r2SCAN+U run on NiCo3F8 (P1) finished: max. phonon frequency = 647 cm^-1, zone-center wavenumber νLO of the highest longitudinal mode = 646 cm^-1, average phonon frequency = 259 cm^-1, TD derived from the average phonon frequency = 498 K, largest gap in the vibrational density of states (VDOS) = 65 cm^-1, vibrational energy at 0 K = 48.2 meV per atom
r2SCAN run on SrCoGa₆ (P4/mmm, No. 123) finished: interband contribution to ε2 at 0.5 eV = 79, interband contribution to ε2 at 0.75 eV = 53, interband contribution to ε2 at 1 eV = 34, interband contribution to ε2 at 1.25 eV = 24, interband contribution to ε2 at 1.5 eV = 19, interband contribution to ε2 at 2 eV = 19
r2SCAN+rVV10 run on MgAl₂Te₄ (I4̄, No. 82) finished: max. phonon frequency = 349 cm^-1, zone-center wavenumber νLO of the highest longitudinal mode = 345 cm^-1, average phonon frequency = 169 cm^-1, TD derived from the average phonon frequency = 325 K, largest gap in the vibrational density of states (VDOS) = 94 cm^-1, vibrational energy at 0 K = 31.5 meV per atom
r2SCAN+rVV10 run on a-SiAlBOx (Si:Al:B = 62:31:7) (remark: a learned potential made the glass) finished: ρ = 2.291 g/cm³, Young modulus = 70.082 GPa, average number of nearest neighbors per cation = 3.953, average distance between bonded atoms = 1.650 angstrom, formation energy per atom (E_form) = -2.976 eV atom⁻¹
r2SCAN run on Ga4Bi (Imma) finished: unscreened intraband plasma energy = 7.31 eV, lowest unscreened intraband plasma energy over electric-field directions = 5.72 eV, lowest bulk plasmon energy = 13.78 eV, −ε′/ε″ (633 nm) = 1.2, total solar absorptance of an opaque surface = 16 %, visible transmittance T_vis at a film thickness of 10 nm = 8 %
sX-LDA run on GaAlBAs₃ (010) (Cm, No. 8), 7.5 Å thick film finished: calculated VBM–CBM gap = 1.06 eV
LDA run on CdIn₂GeN₄ (I4̄2m, No. 121) finished: calculated VBM–CBM gap = 0.25 eV
r2SCAN run on MgNiAl (Pnma, No. 62) finished: interband contribution to ε2 at 3 eV = 15, interband contribution to ε2 at 5 eV = 4.6
r2SCAN run on LaPd4Ga6 (P-6m2) finished: EFG Vzz (La) = -7.88 ×10²¹ V/m², electric field gradient asymmetry η at the lanthanum nucleus = 0.00, La quadrupolar coupling constant CQ (absolute value) = 39.3 MHz, La NQR frequency ν_NQR (highest line) = 8.41 MHz
r2SCAN run on Cu₄GaGe (Cmcm, No. 63) finished: mean atomic volume = 13.3 Å3/atom
r2SCAN+rVV10 with HSE06 band edges run on Sr3AlSb3 (Cmce), interstitial Sb finished: ZPL energy for electron capture by the 0 charge state = 0.53 eV, relaxation energy E_rel (electron capture, initial charge 0) = 0.54 eV, ⟨ħω⟩ (e⁻ capture, initial q = 0) = 12 meV, Huang–Rhys factor S (lower bound, electron capture, q = 0) = 45.7, configuration-coordinate crossing-point barrier for electron capture by the 0 charge state = 0.00 eV
PBEsol run on Ta₃NbVN₅ (P3m1, No. 156) finished: lowest zone-centre optic mode frequency (negative when imaginary) = 89.05 cm^-1
MACE-MPA-0 (machine-learned potential) run on InGa₂AlSb₄ (C2/m, No. 12) finished: incompressibility = 47 GPa
r2SCAN+D3 run on amorphous As37Ga8Te55 (remark: a learned potential made the glass) finished: formation energy per atom (ΔEf) = 0.033 eV atom⁻¹
r2SCAN run on CuSeF (Pmn2₁, No. 31) finished: EFG Vzz (F) = -8.80 ×10²¹ V/m², electric field gradient asymmetry η at the fluorine nucleus = 0.52
r2SCAN run on Ta₄Rh₅Sb₅ (312) (I4̄, No. 82), top layer Rh, then Ta₄Rh₃Sb₄, from the bulk band edges finished: surface ionisation energy = 4.83 eV
r2SCAN+rVV10, with faces that a learned potential relaxed and DFT didn't run on NaSrTa₂O₆ (Cmmm, No. 65) finished: energy of formation of a 5 nm nanocrystal based on surface slabs optimised with an ML potential instead of DFT = -2.945 eV atom⁻¹
r2SCAN+U run on MgV4O9 (P4/n) finished: mass density = 3.84 g/cm³, energy relative to competing phases = 57 meV per atom
r2SCAN run on KWSbO6 (Ima2) finished: electron effective mass along b = 1.5 m0, electron m* (∥ c) = 2.5 m0, me*[100] = 2.7 m0
PBEsol+DMFT run on TiAu₂Cu (P4/mmm, No. 123), substitutional Pd on the Au site, substitution level 1/16 finished: max. long-lived d moment (PM state) = 0.477 μB, largest instantaneous d-electron local moment = 1.688 μB
r2SCAN+U+rVV10 run on Cr₂MoO₈ (Cmm2, No. 35) finished: mh* (DOS) = 17 m0, effective density of states for holes at T = 300 K = 1.7e+21 cm^-3, separation of the two highest valence bands in the VBM spin channel = 0.00 eV
HSE06 run on ScO₂ (C2/m, No. 12) finished: calculated VBM–CBM gap = 5.31 eV
PET-OMat-S (machine-learned potential) run on Cd₄Hg₂SeTe₅ (Cm, No. 8) finished: mean atomic volume = 35.4 Å3/atom
r2SCAN run on Y₃NiAl₃Ge₂ (P6̄2m, No. 189) finished: C11 = 146 GPa, C12 = 58.8 GPa, C13 = 61.2 GPa, C33 = 186 GPa, C44 = 94.4 GPa